Crystal & Symmetry & Functional & Result \\
\hline
CaV2O4 & Fddd & r2SCAN+U & distance to the next valence band of its spin 0.01 eV \\
CrRbP₂Se₆S & C2 & r2SCAN+rVV10 & distance to the next valence band of its spin 0.08 eV \\
perovskite TiMnO₃ & - & r2SCAN+U & distance to the next valence band of its spin 0.00 eV \\
W₂MnKO₈ & C2/m & r2SCAN+U & distance to the next valence band of its spin 0.68 eV \\
K2NpS3 & C2/m & r2SCAN+rVV10 & distance to the next valence band of its spin 0.00 eV \\
IrKCl₂F₄ & P4₂/mcm & r2SCAN & distance to the next valence band of its spin 0.00 eV \\
CoP4O12 & P21 & r2SCAN+U & distance to the next valence band of its spin 0.00 eV \\
MnCaOSe & Pca2₁ & r2SCAN & distance to the next valence band of its spin 0.04 eV \\
LiPtS₂O₈ & C2/m & r2SCAN & distance to the next valence band of its spin 0.36 eV \\
Np₂Ag₃LiS₆ & C2/m & r2SCAN & distance to the next valence band of its spin 0.01 eV \\
SrFe₂O₇B₂ & R32 & r2SCAN+U & distance to the next valence band of its spin 0.00 eV \\
Cs3NpBr6 & P21/c & r2SCAN+rVV10 & distance to the next valence band of its spin 0.00 eV; distance to the valence top of the other spin 2.22 eV \\
NbFeKSe₃ & P2₁/m & r2SCAN & distance to the next valence band of its spin 0.25 eV \\
UYTl₂Se₄ & P2/m & r2SCAN+rVV10 & distance to the next valence band of its spin 0.20 eV \\
V₂EuSr₂O₈ & R3̄m & r2SCAN & distance to the next valence band of its spin 0.00 eV \\
Mo₂FeCsO₈ & P3̄m1 & r2SCAN+U & distance to the next valence band of its spin 0.01 eV \\